Computed values

Compound; Symmetry; Theory; Result
AgAl3Cu4; P3m1, no. 156; PBEsol; "unit-cell volume 109.2 Å³; number of atoms in the cell 8"
cobalt monogermanide; Pnma, no. 62; PBE; "unit cell volume 107.4 Å³; number of atoms in the cell 8"
PdPtTa6; Pm-3, no. 200; PBEsol; "unit cell volume 135.4 Å³; number of atoms in the cell 8"
IrV9; C2/m, no. 12; r2SCAN; "unit-cell volume 264.6 Å³; number of formula units Z 2"
AuCuIn2; P-3m1, no. 164; PET-OMat-S (machine-learned potential); "unit-cell volume 85.20 Å³; number of formula units Z 1"
AgTi; R-3m, no. 166; PBEsol; "unit cell volume (hexagonal axes) 98.82 Å³; number of formula units Z 3"
zinc tungsten oxide; P2/c, no. 13; rVV10; "conventional cell volume (12 atoms) 136.8 Å³; volume per atom 11.40 Å³"
Ag3LiO2; Ibam, no. 72; SevenNet-l3i5+D3(BJ) (machine-learned potential); "unit cell volume (24 atoms) 335.6 Å³; volume per atom 13.98 Å³"